First-principles data

r2SCAN shifted to the HSE06 gap gives tetragonal Ba2Cu2TeSF2 (P4mm) a computed blueshift of the absorption onset from the bandgap of 0.38 eV, a direct absorption onset at α = 10 μm⁻¹ of 3.27 eV, an absorption coefficient at 589 nm from direct transitions of 0.00 per μm and an ideal solar cell efficiency for a 0.5 μm thick absorber with direct absorption only of 9.4 %.